Computed values

When tetragonal Sc4ZrAg(101) surface [#123] (9.3 Å film) is calculated with HSEsol, the density of states within about 0.2 eV of the Fermi level is 0.721 states/eV per atom.